Computed values

La3Cu3Sb4 [I-43d, no. 220] by DFT (r2SCAN) → B/G 1.51, longitudinal sound velocity 4.30 km/s, transverse sound velocity 2.55 km/s, vm 2.83 km/s, θ_Debye 291 K, minimum lattice contribution to the thermal conductivity 0.63 W/(m K)
HfTiRh [P4/nmm, no. 129] by DFT (r2SCAN) (remark: metallic, and in good metals electrons carry most of the heat) → B/G 2.23, longitudinal sound velocity 4.93 km/s, transverse sound velocity 2.61 km/s, vm 2.92 km/s, θ_Debye 338 K, minimum lattice contribution to the thermal conductivity 0.86 W/(m K)
Ag3AuZn [C2/m, no. 12] by DFT (r2SCAN) (remark: metallic, and in good metals electrons carry most of the heat) → B/G 3.85, longitudinal sound velocity 3.57 km/s, transverse sound velocity 1.57 km/s, vm 1.77 km/s, θ_Debye 207 K, minimum lattice contribution to the thermal conductivity 0.57 W/(m K)
Y4AsPTe2 [P2/m, no. 10] by r²SCAN+rVV10 (remark: metallic, and in good metals electrons carry most of the heat) → B/G 1.55, longitudinal sound velocity 5.01 km/s, transverse sound velocity 2.95 km/s, vm 3.27 km/s, θ_Debye 327 K, minimum lattice contribution to the thermal conductivity 0.69 W/(m K)
Rb2HgSnTe4 [I-42m, no. 121] by r²SCAN+rVV10 → B/G 1.71, longitudinal sound velocity 2.48 km/s, transverse sound velocity 1.42 km/s, vm 1.58 km/s, θ_Debye 143 K, minimum lattice contribution to the thermal conductivity 0.27 W/(m K)
warwickite-type MgFeO(BO3) by r²SCAN+U → B/G 2.05, longitudinal sound velocity 8.22 km/s, transverse sound velocity 4.47 km/s, vm 4.98 km/s, θ_Debye 697 K, minimum lattice contribution to the thermal conductivity 2.1 W/(m K)
ZrNb2Te6 [C2/m] by r²SCAN+rVV10 (remark: metallic, and in good metals electrons carry most of the heat) → B/G 1.32, longitudinal sound velocity 3.06 km/s, transverse sound velocity 1.88 km/s, vm 2.07 km/s, θ_Debye 203 K, minimum lattice contribution to the thermal conductivity 0.41 W/(m K)
Ti5MoN6 [C2/m, no. 12] by DFT (r2SCAN) (remark: metallic, and in good metals electrons carry most of the heat) → B/G 1.71, longitudinal sound velocity 9.49 km/s, transverse sound velocity 5.44 km/s, vm 6.04 km/s, θ_Debye 848 K, minimum lattice contribution to the thermal conductivity 2.5 W/(m K)
SrCaPdSi3 [Fmmm, no. 69] by DFT (r2SCAN) (remark: metallic, and in good metals electrons carry most of the heat) → B/G 1.64, longitudinal sound velocity 5.73 km/s, transverse sound velocity 3.32 km/s, vm 3.69 km/s, θ_Debye 391 K, minimum lattice contribution to the thermal conductivity 0.88 W/(m K)
Y3CBi [Cmcm, no. 63] by DFT (r2SCAN) (remark: metallic, and in good metals electrons carry most of the heat) → B/G 1.66, longitudinal sound velocity 4.48 km/s, transverse sound velocity 2.59 km/s, vm 2.88 km/s, θ_Debye 296 K, minimum lattice contribution to the thermal conductivity 0.64 W/(m K)
Zr8Mn [I4/mmm, no. 139] by DFT (r2SCAN) (remark: metallic, and in good metals electrons carry most of the heat) → B/G 2.84, longitudinal sound velocity 4.45 km/s, transverse sound velocity 2.18 km/s, vm 2.45 km/s, θ_Debye 258 K, minimum lattice contribution to the thermal conductivity 0.61 W/(m K)
Ca3Y3MnS8 [R-3m, no. 166] by DFT (r2SCAN) (remark: metallic, and in good metals electrons carry most of the heat) → B/G 1.59, longitudinal sound velocity 6.11 km/s, transverse sound velocity 3.58 km/s, vm 3.97 km/s, θ_Debye 415 K, minimum lattice contribution to the thermal conductivity 0.91 W/(m K)
Ba3Zn2Ga4 [P-6m2, no. 187] by DFT (r2SCAN) (remark: metallic, and in good metals electrons carry most of the heat) → B/G 1.95, longitudinal sound velocity 3.52 km/s, transverse sound velocity 1.94 km/s, vm 2.16 km/s, θ_Debye 210 K, minimum lattice contribution to the thermal conductivity 0.44 W/(m K)
ScIr4ZnGa2 [P4/mmm, no. 123] by DFT (r2SCAN) (remark: metallic, and in good metals electrons carry most of the heat) → B/G 2.20, longitudinal sound velocity 4.96 km/s, transverse sound velocity 2.64 km/s, vm 2.95 km/s, θ_Debye 362 K, minimum lattice contribution to the thermal conductivity 0.97 W/(m K)
UH4C8O6 [P-1, no. 2] by r²SCAN+rVV10 → B/G 2.24, longitudinal sound velocity 3.58 km/s, transverse sound velocity 1.89 km/s, vm 2.12 km/s, θ_Debye 279 K, minimum lattice contribution to the thermal conductivity 0.81 W/(m K)
PuGe2 [I41/amd, no. 141] by DFT (r2SCAN) (remark: metallic, and in good metals electrons carry most of the heat) → B/G 2.17, longitudinal sound velocity 3.31 km/s, transverse sound velocity 1.77 km/s, vm 1.98 km/s, θ_Debye 210 K, minimum lattice contribution to the thermal conductivity 0.49 W/(m K)
InNb6S8 [P-3, no. 147] by DFT (r2SCAN) (remark: metallic, and in good metals electrons carry most of the heat) → B/G 1.56, longitudinal sound velocity 5.71 km/s, transverse sound velocity 3.35 km/s, vm 3.72 km/s, θ_Debye 420 K, minimum lattice contribution to the thermal conductivity 0.99 W/(m K)
Ba2Eu3Si7 [P-62m] by DFT (r2SCAN) (remark: metallic, and in good metals electrons carry most of the heat) → B/G 1.58, longitudinal sound velocity 4.43 km/s, transverse sound velocity 2.59 km/s, vm 2.87 km/s, θ_Debye 291 K, minimum lattice contribution to the thermal conductivity 0.62 W/(m K)
Zr4ZnAlN2 [P-6m2] by DFT (r2SCAN) (remark: metallic, and in good metals electrons carry most of the heat) → B/G 1.55, longitudinal sound velocity 6.60 km/s, transverse sound velocity 3.89 km/s, vm 4.31 km/s, θ_Debye 506 K, minimum lattice contribution to the thermal conductivity 1.2 W/(m K)
C14H14MnN2O5S2 [C2/c] by r²SCAN+rVV10 → B/G 2.48, longitudinal sound velocity 3.98 km/s, transverse sound velocity 2.04 km/s, vm 2.29 km/s, θ_Debye 316 K, minimum lattice contribution to the thermal conductivity 0.97 W/(m K)
LuSeI [Pmmn] by r²SCAN+rVV10 → B/G 1.28, longitudinal sound velocity 2.68 km/s, transverse sound velocity 1.66 km/s, vm 1.83 km/s, θ_Debye 169 K, minimum lattice contribution to the thermal conductivity 0.32 W/(m K)
CaMnOS [Cmc21, no. 36] by DFT (r2SCAN) → B/G 2.19, longitudinal sound velocity 5.99 km/s, transverse sound velocity 3.19 km/s, vm 3.56 km/s, θ_Debye 404 K, minimum lattice contribution to the thermal conductivity 1.0 W/(m K)
MnCo2Ni5 [Fmm2, no. 42] by DFT (r2SCAN) (remark: metallic, and in good metals electrons carry most of the heat) → B/G 2.40, longitudinal sound velocity 5.93 km/s, transverse sound velocity 3.07 km/s, vm 3.43 km/s, θ_Debye 460 K, minimum lattice contribution to the thermal conductivity 1.4 W/(m K)
MgPt2Al5 [Immm, no. 71] by DFT (r2SCAN) (remark: metallic, and in good metals electrons carry most of the heat) → B/G 3.11, longitudinal sound velocity 4.60 km/s, transverse sound velocity 2.18 km/s, vm 2.46 km/s, θ_Debye 284 K, minimum lattice contribution to the thermal conductivity 0.75 W/(m K)
Ba3Ag3InTe6 [Cmc21, no. 36] by r²SCAN+rVV10 → B/G 2.03, longitudinal sound velocity 3.03 km/s, transverse sound velocity 1.65 km/s, vm 1.84 km/s, θ_Debye 171 K, minimum lattice contribution to the thermal conductivity 0.34 W/(m K)
EuMg2Bi2 [P-3m1, no. 164] by r²SCAN+rVV10 → B/G 1.46, longitudinal sound velocity 3.37 km/s, transverse sound velocity 2.01 km/s, vm 2.23 km/s, θ_Debye 212 K, minimum lattice contribution to the thermal conductivity 0.42 W/(m K)
ScZr2Pt9 [P4/mmm, no. 123] by DFT (r2SCAN) (remark: metallic, and in good metals electrons carry most of the heat) → B/G 2.21, longitudinal sound velocity 4.69 km/s, transverse sound velocity 2.49 km/s, vm 2.78 km/s, θ_Debye 328 K, minimum lattice contribution to the thermal conductivity 0.84 W/(m K)
La2CoIr4P3 [P-4m2] by DFT (r2SCAN) (remark: metallic, and in good metals electrons carry most of the heat) → B/G 2.14, longitudinal sound velocity 5.09 km/s, transverse sound velocity 2.73 km/s, vm 3.05 km/s, θ_Debye 353 K, minimum lattice contribution to the thermal conductivity 0.89 W/(m K)
gadolinium vanadate [P4/nbm, no. 125] by DFT (r2SCAN) → B/G 2.36, longitudinal sound velocity 6.10 km/s, transverse sound velocity 3.18 km/s, vm 3.56 km/s, θ_Debye 461 K, minimum lattice contribution to the thermal conductivity 1.3 W/(m K)
Ca5Al2 [Ibam] by DFT (r2SCAN) (remark: metallic, and in good metals electrons carry most of the heat) → B/G 1.49, longitudinal sound velocity 5.37 km/s, transverse sound velocity 3.19 km/s, vm 3.54 km/s, θ_Debye 332 K, minimum lattice contribution to the thermal conductivity 0.65 W/(m K)
Pr8CoGa3 [P63mc, no. 186] by DFT (r2SCAN) (remark: metallic, and in good metals electrons carry most of the heat) → B/G 3.03, longitudinal sound velocity 3.06 km/s, transverse sound velocity 1.46 km/s, vm 1.65 km/s, θ_Debye 161 K, minimum lattice contribution to the thermal conductivity 0.36 W/(m K)
SrAuF6 [P-1, no. 2] by DFT (r2SCAN) → B/G 1.95, longitudinal sound velocity 3.58 km/s, transverse sound velocity 1.97 km/s, vm 2.20 km/s, θ_Debye 277 K, minimum lattice contribution to the thermal conductivity 0.75 W/(m K)